formula	symmetry	functional	remark	result
spinel Co3Se4	Fd-3m	r²SCAN+rVV10	the magnetic order is undecided	magnetic moment per formula unit 0.00 μB
TiCl<sub>2</sub>	P-3m1	optB86b-vdW	-	net magnetic moment 0.00 μB/formula unit
SrBeF<sub>4</sub>	I4<sub>1</sub>/amd	r²SCAN	-	magnetic moment per formula unit 0.00 μB
Co2HfV	P4/mmm	GGA-PBEsol	another spin order may be lower	net moment 2.95 μB/formula unit
Tl<sub>2</sub>PtSnSe<sub>4</sub>	I4/mcm	r²SCAN+rVV10	-	magnetic moment per formula unit 0.00 μB
SrTe<sub>2</sub>O<sub>7</sub>	P3<sub>1</sub>	r²SCAN	-	magnetic moment 0.00 μB per formula unit
K<sub>3</sub>Cu<sub>2</sub>FeF<sub>9</sub>	P-3m1	r²SCAN+U	-	total spin moment 2.99 μB per formula unit
AcMnTeO6	P312	r²SCAN	another spin order may be lower	net magnetic moment 4.00 μB per formula unit
W<sub>2</sub>Re<sub>2</sub>Se<sub>7</sub>Te	P3m1	PBE+D3(BJ)	another spin order may be lower	magnetic moment per formula unit 0.87 μB
Pt3Cd7	R3	r²SCAN	-	magnetic moment 0.00 μB per formula unit
ScAu<sub>2</sub>Zn	Fm-3m	r²SCAN	-	magnetic moment 0.00 μB per formula unit
Sc11GaAl12N24	Pm	HSE	-	total magnetic moment per formula unit 0.00 μB
Cr<sub>3</sub>Fe<sub>2</sub>Pt	P3m1	GGA-PBEsol	-	total spin moment 0.21 μB/formula unit
Cr2GaC MAX phase	P63/mmc	LDA	-	total spin moment 0.00 μB/formula unit
AlCr<sub>2</sub>VS<sub>6</sub>	R3	r²SCAN	-	total magnetic moment 8.0 μB/formula unit
TlGaO<sub>2</sub>	P2<sub>1</sub>2<sub>1</sub>2<sub>1</sub>	r²SCAN+rVV10	-	total spin moment 0.00 μB/formula unit
CaZn<sub>2</sub>Ge<sub>2</sub>	I4/mmm	r²SCAN	-	magnetic moment per formula unit 0.00 μB
TlAlTe<sub>2</sub>	I4/mcm	r²SCAN	-	magnetic moment per formula unit 0.00 μB
Mo<sub>3</sub>NiGe<sub>4</sub>	R3	GGA-PBEsol	-	magnetic moment 0.00 μB per formula unit
Ba<sub>3</sub>Pd<sub>2</sub>Zn<sub>7</sub>	I4/mmm	r²SCAN	-	net magnetic moment per f.u. 0.00 Bohr magnetons
Ba<sub>29</sub>MoO<sub>32</sub>	Cmmm	r²SCAN	-	net magnetic moment 0.00 μB per formula unit
CaRu<sub>2</sub>SiAs	I4mm	r²SCAN+rVV10	-	magnetic moment per formula unit 0.00 μB
Rb3ZnO3	C2/m	r²SCAN	-	total magnetic moment per formula unit 1.00 μB
SrYNiO<sub>4</sub>	Pnma	PBE+U	another spin order may be lower	magnetic moment per formula unit 1.00 μB